Computed values

Compound, Space group, Functional, High-frequency dielectric constant calculated with r2SCAN
BaB2Se6, Cmce, "r²SCAN, on the structure from r²SCAN+rVV10", 5.92